Calculated properties

| Crystal | Space group | System | Functional | Result |
|---|---|---|---|---|
| NbTa5Mo6 | Immm | - | r2SCAN | longest center-to-vertex distance in the Mo coordination polyhedron 2.794 Å |
| MoFe2B4 | Immm | biaxially strained by -1% in the (001) plane | r2SCAN | longest center-to-vertex distance in the Mo coordination polyhedron 2.446 Å; εzz (z normal to the (001) plane) 0.543 % |